Simulation summary

- trigonal MgTi2N3 (magnesium titanium nitride) (P-3m1): DFT (r2SCAN) formation energy -1.70 eV atom⁻¹
- tetragonal Rb2YbI4 (rubidium ytterbium iodide) (I4/mmm): r2SCAN+rVV10 nearest-neighbour bond length d(Yb–I) 3.01 Å, nearest-neighbour bond length d(Rb–I) 3.56 Å